DFT results

| formula | symmetry | system | functional | remark | result |
|---|---|---|---|---|---|
| Ni1 Ti2 | - | (101)-cut slab, approximately 14 Å thick, {310} in cubic notation | PBEsol | - | length of lattice vector a 2.973 angstrom; lattice constant b 10.03 angstrom; average nearest-neighbour interatomic distance 2.535 angstrom; geometric thickness (center to center of the outermost atoms) 13.09 angstrom |
| Pt3 S2 Se2 Te2 | P3m1, #156 | P$_\text{S}$ (site 2 of 2), on 1 of 8 sublattice sites | OFR2 | doubtful: it includes the strain energy of another functional's geometry | substitution energy E$_{sub}$ 0.03 eV |
| Fr2 Se3 Zr1 | Cmcm, #63 | - | r2SCAN+rVV10 | - | Zr 4d orbital occupancy per atom 2.7; Se 4p orbital occupancy per atom 4.9; occupied Se 4p band center relative to the valence band maximum -1.59 eV |
| Co2 Fe1 La1 | R$\bar{3}$m, #166 | - | WC | - | magnetization M 0.93 μ_B/atom |
| Ba2 In5 Zn3 | Ibam, #72 | - | r2SCAN | - | EFG tensor eigenvalue V$_{zz}$ for Ba 3.83 ×10²¹ V/m²; EFG asymmetry parameter η at the Ba site 0.05; magnitude of e²qQ/h at the Ba site 21.9 MHz; highest Ba NQR frequency 10.9 MHz |
| C1 Ge1 Si3 Sn5 | Cm, #8 | biaxial ε$_{∥}$ = -3%, (001) plane | r2SCAN | without LO-TO splitting | top zone-centre optical mode 562 1/cm |
| Ge1 Pt1 S1 | Pca2$_{1}$, #29 | for T = 600 K | r2SCAN | - | median free path of the heat carriers 65 nm; median group velocity v$_{g}$ of the heat carriers 2.6 km/s; median relaxation time of heat-carrying phonons 23 ps |
| PrSiBO5 | P31 | - | r2SCAN | 4f levels left out | E_above_hull 0.0 meV/atom; crystallographic density D$_{x}$ 4.76 g cm⁻³ |
| Lu3Mg2MnS8 | R-3m | - | r2SCAN | - | electronic density of states at the Fermi level N(E$_{F}$) 0.20 per eV per atom |
| Ge1 Nb1 | Cmcm, #63 | - | r2SCAN | - | color coordinate L* 77; a* -1; b* value 5; CIELAB chroma C* 5 |
| IrCuAl2 | Fm-3m | - | optB88-vdW | - | formation energy per atom -0.58 eV atom⁻¹ |
| As1 Ca1 O5 Sc1 | C2/c, #15 | valence-band holes | r2SCAN with spin–orbit coupling | - | thermoelectric power at 900 K and a carrier density of 1e+18 cm⁻³ 795 uV/K; thermoelectric power at 900 K and a carrier density of 1e+19 cm⁻³ 596 uV/K; thermoelectric power at 900 K and a carrier density of 1e+20 cm⁻³ 398 uV/K; thermoelectric power at 900 K and a carrier density of 1e+21 cm⁻³ 199 uV/K |
| As2 Ca4 Te1 | Fd$\bar{3}$m, #227 | - | r2SCAN and r2SCAN+rVV10 | - | highest polar longitudinal optical phonon frequency 252 1/cm |
| IrAuF6 | R-3 | - | r2SCAN | - | maximum local spin moment 0.842 μB |
| Ba8 Ir1 O2 | C2/m, #12 | - | r2SCAN+rVV10 | - | magnetization M 0.06 μ_B/atom |
| C$_{5}$H$_{13}$ClN$_{2}$O$_{2}$S | P2$_{1}$/m, #11 | - | r2SCAN+rVV10 | - | conduction-band effective mass 1.10 m_0 |
| Al1 Ge4 Pt3 Y2 | P$\bar{4}$m2, #115 | - | r2SCAN | - | crystallographic density D$_{x}$ 9.81 g cm⁻³ |
| Ge4 Pd5 Pt4 | P$\bar{1}$, #2 | neutral V$_\text{Ge}$, relative to the pure elements, supercell of 26 atoms | LDA | doubtful: it includes the strain energy of another functional's geometry | formation enthalpy 2.64 eV |
| Mg2WMoN4 | P-6m2 | - | r2SCAN | - | dE_g/dP 9.4 meV/GPa; computed volumetric deformation potential of the energy gap -2.53 eV; computed direct band gap deformation potential ∂E$_{g}$,dir/∂ln V -0.76 eV; modulus of hydrostatic compression 270 GPa |
| Ir1 O12 Sc6 | R$\bar{3}$, #148 | (0001) surface plane | r2SCAN | - | valence band maximum below the vacuum level 6.33 eV |
| GaAs(110)/ScAlO$_{3}$(100) heterointerface | - | - | r2SCAN+rVV10 with HSE06 band edges | - | valence-band offset (GaAs minus ScAlO$_{3}$) 3.44 eV; conduction-band offset (GaAs minus ScAlO$_{3}$) -1.79 eV |
| In1 Ni9 Sn2 | P4/mmm, #123 | - | r2SCAN | metallic, and in good metals electrons carry most of the heat | ratio of bulk modulus to shear modulus 2.14; longitudinal acoustic velocity 5.50 km/s; v$_{t}$ 2.95 km/s; average sound velocity 3.30 km/s; θ$_{Debye}$ 422 K; amorphous limit of the lattice thermal conductivity 1.2 W m⁻¹ K⁻¹ |
| Ca1 Ni1 O3 | P6$_{3}$mc, #186 | - | r2SCAN and r2SCAN+U | - | n$_{o}$ 2.194; refractive index n$_{c}$ (E ∥ c) 2.868 |
| Hf1 P2 Yb1 | R$\bar{3}$m, #166 | - | r2SCAN | - | Yb 5d orbital occupancy per atom 2.0; Yb 4f orbital occupancy per atom 13.6; centroid of the occupied Yb 4f PDOS (E$_{F}$ = 0) -0.31 eV; Hf 5d orbital occupancy per atom 2.8; P 3p orbital occupancy per atom 3.8; centroid of the occupied P 3p PDOS (E$_{F}$ = 0) -3.11 eV |